Calculated properties

crystal, space group, case, method, remark, result
monoclinic Rb2CeAc2O6, C2/m, -, r2SCAN, -, Vzz(Rb) -7.27 ×10²¹ V/m²; rubidium electric field gradient (EFG) asymmetry parameter 0.17; magnitude of the Rb quadrupole coupling constant 23.5 MHz; maximum rubidium nuclear quadrupole resonance (NQR) frequency 11.8 MHz; Vzz(Ce) 23.3 ×10²¹ V/m²; cerium electric field gradient (EFG) asymmetry parameter 0.13
CrAsS4, C2/m, started as C2/m (form 2), r2SCAN, doubtful: it includes the strain energy of another functional's geometry, ΔE relative to C2/m (form 1) 19.85 meV atom⁻¹
baddeleyite-structured HfO2(111)–CuPd(110) interface, -, -, r2SCAN+rVV10, this method failed a lab check: a work of adhesion's change between two substrates, work of separation W_sep 1.29 J/m²; work of adhesion (limited to the metal's work of cohesion) 1.29 J/m²; θc 110 °
Al2SeO6, Pnnm, holes, HSE06+SOC, -, maximum PF/τ at room temperature 6.4 ×10¹⁰ W/(m K² s); maximum PF/τ at 600 K 16 ×10¹⁰ W/(m K² s); maximum PF/τ at 900 K 24 ×10¹⁰ W/(m K² s)
rhombohedral CdGa4Sb4Se, R3m, -, r2SCAN+SOC, "The undoped crystal's own electrons and holes change the coefficient by 10 μV/K or more up to 10¹⁸ per cm³ at 600 K and up to 10¹⁹ at 900 K, and the second set's often at heavier doping and lower temperature too. Those values, of which some even have their sign reversed, hang on the gap, and on giving electrons and holes the same relaxation time. r2SCAN usually makes a gap too narrow. HSE06 gives these bands a gap of 0.60 eV", intrinsic S at room temperature (DOS scattering model) -442 μV/K; intrinsic S at T = 600 K (DOS scattering model) -221 μV/K; intrinsic S at T = 900 K (DOS scattering model) -154 μV/K
rhombohedral BaPb2Ta2O8, R3m, -, r2SCAN, -, reciprocal of the direction-averaged inverse hole effective mass 1.228 m0
CaPdGa6, P4/mmm, -, r2SCAN, -, CIELAB lightness L* 82; CIELAB a* 1; CIELAB yellow-blue coordinate b* -2; chroma in the CIE L*a*b* colour space 2
orthorhombic Au2PdAl, Fmmm, -, r2SCAN, -, DOS at the Fermi level (SOC included) 0.31 per eV per atom
monoclinic Ti2Pt3Zn, C2/m, -, r2SCAN, -, C46 22.8 GPa
monoclinic Sc2O3 (20-1) surface, -, "O-terminated, with O and 2 Sc beneath, from the bulk band edges", r2SCAN, -, surface ionisation energy 7.2 eV
orthorhombic V12MnSi3, Pmmm, -, r2SCAN, -, C44 92.6 GPa; C55 98.5 GPa; C66 93.9 GPa
Y4TeSe2, R-3m, "neutral Se vacancy, 28-atom cell", r2SCAN, -, mean outward relaxation of the nearest neighbours around the defect -0.126 Å; largest host-atom relaxation distance 0.145 Å
triclinic C14H26CoO6, P-1, -, r2SCAN+rVV10, -, energy separation to the next valence band of the same spin 0.26 eV; ΔE to VB top of opposite spin 0.37 eV
orthorhombic MgZn5O6, C222, -, r2SCAN, -, "min. optical phonon freq. at Γ (imag. as negative) 118.4 cm⁻¹; κl,avg (300 K) 30.49 W m⁻¹ K⁻¹; directionally averaged lattice thermal conductivity at room temperature without isotope scattering 32.86 W m⁻¹ K⁻¹"
monoclinic WMo2S4Te2, Cm, -1% uniaxial strain along [010], optB86b-vdW, -, calculated minimum direct band gap 1.248 eV
monoclinic Ta4Mn5CoAl2, C2/m, "double counting: fixed, kelvin: 600", r2SCAN+DMFT at 600 K with a fixed double counting, -, "spectral weight on magnetic ions normalised to the total at the poorer edge of the DMFT energy gap, assigned 0 if there is no gap or a broad band sets it 0.00 %"